Simulation summary

MVS run on BaMn2P2 (P-3m1) (remark: other calculations of this phase find no net moment) finished: net moment per formula unit = 5.86 μB
r2SCAN meta-GGA run on Mn3O6Sc (P1) finished: net moment per formula unit = 0.00 μB
DFT-LDA run on AlCuMg (Pnma) finished: net moment per formula unit = 0.00 μB
r2SCAN+rVV10 run on H5Na3Pd (P4/mbm) finished: net moment per formula unit = 0.00 μB
DFT (PBE) run on H3KSr (P4/nmm) finished: net moment per formula unit = 0.00 μB
r2SCAN meta-GGA run on Al9Co3Sc2 (C2/c) finished: net moment per formula unit = 0.00 μB
PBEsol+SOC run on Fe5Ir (C2/m) (remark: another spin order may be lower) finished: net moment per formula unit = 12.71 μB
r2SCAN meta-GGA run on N3Sc4Si (P6_3/mmc) finished: net moment per formula unit = 0.00 μB
r2SCAN meta-GGA run on BaF4Zn (Cmc2_1) finished: net moment per formula unit = 0.00 μB
r2SCAN meta-GGA run on Co3Ni3Pt2 (P4mm) (remark: another spin order may be lower) finished: net moment per formula unit = 8.72 μB
r2SCAN+rVV10 run on GaSbSn2 (R3m) finished: net moment per formula unit = 0.00 μB
DFT (PBEsol) run on FePd (R-3m) finished: net moment per formula unit = 3.21 μB